First-principles data

Calculations on CuMn2O4 (space group Imma) with r2SCAN+U yield a states at the Fermi level of 0.012 per eV per atom.
Calculations on glassy (In₂O₃)₀.₂₉₉(SiO₂)₀.₃₅(Ga₂O₃)₀.₁₆₁(SnO₂)₀.₁₉ with r2SCAN+rVV10 (remark: a learned potential made the glass) yield a Cahill-Pohl minimum thermal conductivity at 300 K of 0.91 W/(m K), a Cahill-Pohl minimum thermal conductivity at high temperature of 1.0 W/(m K), a longitudinal speed of sound of 5.02 km/s and a transverse speed of sound of 2.51 km/s.
With DD-RSH-CAM, we obtain for a Zr-for-Dy substitution (ZrDy) in rhombohedral NaDySe₂ (space group R3̄m, no. 166) (remark: further charges may be stable; 4f levels left out) a transition level above valence band (+1/0) of 2.38 eV, a transition level below conduction band (+1/0) of 0.72 eV, a transition level above valence band (0/-1) of 3.05 eV and a transition level below conduction band (0/-1) of 0.05 eV.
With r2SCAN, we obtain for rhombohedral SrPtZnGa (space group R3m, no. 160) a shear modulus of 27.8 GPa, a Young's modulus of 73.4 GPa, a Poisson ratio of 0.32, a density of 7.65 g/cm³, a hydrostatic bulk modulus of 63.7 GPa and a universal anisotropy index of 1.8.